Calculations on InSbS3 in C2/m with r2SCAN+D3(BJ)-ATM yield a hole effective mass (harmonic mean over directions) of 0.803 m₀.
Calculations on Ag2MgC2O6 in P-3 with rev-vdW-DF2 (remark: doubtful) yield a hole effective mass (harmonic mean over directions) of 2.188 m₀.
With r2SCAN+D3(BJ), we obtain for HfZr2S6 in C2/m a hole effective mass (harmonic mean over directions) of 0.792 m₀.
Calculations on BiBaSe2F in P4/nmm (ε_[110] = +1%, uniaxial) with GLLB-SC yield a hole effective mass (harmonic mean over directions) of 0.328 m₀.